At the r2SCAN meta-GGA level, C1 F1 O3 Y1 (P-62m) shows a ⟨ε_∞⟩ of 3.07.

At the r2SCAN+rVV10 and r2SCAN level, Cd1 Hg1 Te2 (Cm) shows a ⟨ε_∞⟩ of 10.69.

According to r2SCAN+rVV10 and r2SCAN, K1 Se3 (C2) has a ⟨ε_∞⟩ of 7.50.

According to r2SCAN meta-GGA, Cl3 Si1 (C2/m) has a ⟨ε_∞⟩ of 2.60, an average total dielectric constant (electronic + ionic) of 3.2, an average polar phonon energy of 47 meV and a mean phonon energy of 29 meV.